Task: estimate the r²SCAN result for YbLuCd2 [#225].
Answer: bulk modulus 56 GPa

Task: estimate the r²SCAN result for EuCr2B6 [#71].
Answer: bulk modulus 211 GPa

Task: estimate the r2SCAN+rVV10 result for TeO2 [#14].
Answer: bulk modulus 39 GPa
In the lab, TeO2 (paratellurite, P41212) shows a bulk modulus of 44.4 GPa (powder, isothermal, diamond anvil cell XRD).

Task: estimate the GGA-PBEsol result for YSc2GaN4 [#65].
Answer: bulk modulus 195 GPa